Computed values

At the r2SCAN level, monoclinic YbV4O8 in P2_1/c shows a conventional cell volume (Z = 4) of 554.8 Å³ and a volume per atom of 10.67 Å³.

At the AM05 level, tetragonal Ta4Ru3Al in P4/mmm shows a conventional cell volume (8 atoms) of 126.2 Å³.

According to r2SCAN, monoclinic HfZr5P2As2 in Cm has a conventional cell volume of 402.4 Å³ and a number of formula units Z of 2.

At the r2SCAN level, Zn2Al2S5 in P21 shows a conventional cell volume (Z = 2) of 373.9 Å³.